First-principles data

formula; symmetry; method; result
WMo3; P4/mmm; PBE; "unit cell volume 63.33 Å³; number of formula units Z 1"
rocksalt CdS; -; vdW-DF2; "unit cell volume 184.2 Å³; number of atoms in the cell 8"
Y3Cu4Ge4; Immm, orthorhombic; MACE-MPA-0 (machine-learned potential); unit-cell volume (22 atoms) 394.4 Å³
VWRhPt; Pmmm, orthorhombic; PBEsol; "unit cell volume (Z = 1) 56.35 Å³; volume per atom 14.09 Å³"